{"formula": "BaTiP2", "sg": "R-3m, rhombohedral", "xc": "PBEsol+DMFT", "γ [mJ/(mol K²)]": 2.100}
{"formula": "double perovskite La2MgGeO6", "xc": "a learned potential, harmonic, on a structure that the potential relaxed and DFT didn't", "upper-to-lower edge frequency ratio of the lowest phonon band gap (machine-learning potential, 1 if no gap)": 1.01, "ZPE (MLIP) [meV/atom]": 65.9, "S_vib (298 K, MLIP) [J/(mol K)]": 195}
{"formula": "Pt5Ni4", "case": "(001) surface slab, about 8 Å thick ({210} on the underlying cubic axes)", "xc": "PBEsol+DMFT", "γ [mJ/(mol K²)]": 64.089}
{"formula": "Zn2In3Ga4", "sg": "C2/m, monoclinic", "xc": "r2SCAN meta-GGA", "distance to the convex hull [meV/atom]": 83, "cohesive energy per atom [eV per atom]": 2.31, "electronic DOS g(EF) [per eV per atom]": 0.37, "band value of the electronic specific heat coefficient [mJ/(mol K²)]": 7.74, "mass per unit volume [g/cc]": 6.75}
{"formula": "Cu3POSe3", "sg": "Cm, monoclinic", "xc": "r2SCAN meta-GGA", "entropy of lattice vibrations at 50 K [J/(mol K)]": 44.0, "entropy of lattice vibrations at 100 K [J/(mol K)]": 108.8, "entropy of lattice vibrations at 200 K [J/(mol K)]": 208.8, "entropy of lattice vibrations at 298 K [J/(mol K)]": 277.6, "entropy of lattice vibrations at 600 K [J/(mol K)]": 408.8, "entropy of lattice vibrations at 1000 K [J/(mol K)]": 508.8}
{"formula": "NbZr2CN2", "sg": "I4mm", "case": "on the lattice of HfZr2CN2", "xc": "PBEsol+DMFT", "γ [mJ/(mol K²)]": 4.986}
{"formula": "Zr2CrMnCo2", "sg": "Cmcm, orthorhombic", "case": "+3% biaxial strain in the (100) plane, other dimensions held", "xc": "PBEsol+DMFT", "γ [mJ/(mol K²)]": 54.984}
{"formula": "Y6AsS5", "sg": "C2/m", "xc": "r2SCAN meta-GGA", "distance to the convex hull [meV/atom]": 1, "cohesive energy per atom [eV per atom]": 5.73, "electronic DOS g(EF) [per eV per atom]": 0.42, "band value of the electronic specific heat coefficient [mJ/(mol K²)]": 12.0, "mass per unit volume [g/cc]": 4.90}
{"formula": "Sc4Ag3Ga", "sg": "R-3m", "xc": "r2SCAN meta-GGA", "distance to the convex hull [meV/atom]": 12, "cohesive energy per atom [eV per atom]": 3.82, "electronic DOS g(EF) [per eV per atom]": 0.71, "band value of the electronic specific heat coefficient [mJ/(mol K²)]": 13.44, "mass per unit volume [g/cc]": 6.05}
{"formula": "amorphous Si0.86Y0.14O0.4N1.02", "xc": "r²SCAN+rVV10", "remark": "a learned potential made the glass", "vibrational contribution to the entropy at 300 K [k_B per atom]": 1.46, "zero-point energy [meV/atom]": 104}
{"formula": "Zr3AlGe5", "sg": "Amm2, orthorhombic", "xc": "r2SCAN meta-GGA", "distance to the convex hull [meV/atom]": 0.0, "cohesive energy per atom [eV per atom]": 5.09, "electronic DOS g(EF) [per eV per atom]": 0.24, "band value of the electronic specific heat coefficient [mJ/(mol K²)]": 5.13, "mass per unit volume [g/cc]": 6.74}
{"formula": "plattnerite (plumbic oxide) (PbO2)", "xc": "r2SCAN meta-GGA", "distance to the convex hull [meV/atom]": 0.0, "cohesive energy per atom [eV per atom]": 3.80, "electronic DOS g(EF) [per eV per atom]": 0.04, "band value of the electronic specific heat coefficient [mJ/(mol K²)]": 0.30, "mass per unit volume [g/cc]": 9.39, "ΔHf (incl. SOC) [eV per atom]": -0.877, "experiment": "cohesive energy = 970.7 kJ/mol, or 3.354 eV per atom (298.15 K, atomisation enthalpy at 298 K), density = 9.375 g/cm³ (β, single crystal), formation enthalpy = -277 kJ/mol (tetragonal)"}
{"formula": "Cu3Nb2S8", "sg": "P-3m1, trigonal", "case": "on the lattice of Pd3Nb2S8", "xc": "PBEsol+DMFT", "γ [mJ/(mol K²)]": 27.86}
{"formula": "TiZnGa", "sg": "P6_3/mmc, hexagonal", "xc": "PBEsol+DMFT", "γ [mJ/(mol K²)]": 3.642}
{"formula": "Ba4In3Ge", "sg": "Pmm2, orthorhombic", "xc": "r2SCAN meta-GGA", "distance to the convex hull [meV/atom]": 36, "cohesive energy per atom [eV per atom]": 3.00, "electronic DOS g(EF) [per eV per atom]": 0.21, "band value of the electronic specific heat coefficient [mJ/(mol K²)]": 4.00, "mass per unit volume [g/cc]": 5.06}
{"formula": "C8H18Cl4Si2", "sg": "P-1", "xc": "r²SCAN+rVV10", "entropy of lattice vibrations at 50 K [J/(mol K)]": 64, "entropy of lattice vibrations at 100 K [J/(mol K)]": 150, "entropy of lattice vibrations at 200 K [J/(mol K)]": 301, "entropy of lattice vibrations at 298 K [J/(mol K)]": 419, "entropy of lattice vibrations at 600 K [J/(mol K)]": 704, "entropy of lattice vibrations at 1000 K [J/(mol K)]": 986}